Calculated properties

Crystal  Space group  Theory  Result
rhombohedral BaAuH3  #160  HSE06  cell volume V (hexagonal axes) 246.8 Å³; number of formula units Z 3
monoclinic Cr3WTi2C6  #12  r2SCAN  unit cell volume (Z = 2) 230.6 Å³
rhombohedral BiNi4O8  #166  r2SCAN  volume of the unit cell (hexagonal axes, Z = 3) 475.4 Å³
rhombohedral In6BP4As3  #160  r2SCAN  cell volume (hexagonal axes) 1047 Å³; number of formula units Z 3
tetragonal HgZnTe2  #115  PBEsol  volume of the conventional unit cell (4 atoms) 124.7 Å³
Mg3CuAu9Zn7  Pmmm  r2SCAN  volume of the unit cell (Z = 1) 316.6 Å³; volume per atom 15.83 Å³
hexagonal SnZnSe2  #186  r²SCAN+rVV10  conventional cell volume (8 atoms) 219.0 Å³
hexagonal Ge3C  #187  PBE  unit cell volume 144.3 Å³; number of formula units Z 2
rhombohedral FrRb2Ag3Bi2  #166  PBEsol  unit cell volume (hexagonal axes) 833.9 Å³; number of atoms in the cell 24
tetragonal HgAl2Se4  #111  PET-OMat-S (machine-learned potential)  volume of the unit cell 187.6 Å³; number of atoms in the cell 7; volume per atom 26.80 Å³
FeB-type TiB  -  r2SCAN  unit cell volume 84.74 Å³; number of atoms in the cell 8
cubic SiTe2  #205  PET-OMat-S (machine-learned potential)  volume of the conventional unit cell 324.6 Å³; number of formula units Z 4